La2CuAuIn2Ga4 (space group Pmm2), 1 + 1 superlattice by r2SCAN meta-GGA => mean distance from Au to its 5 nearest neighbours 2.636 Å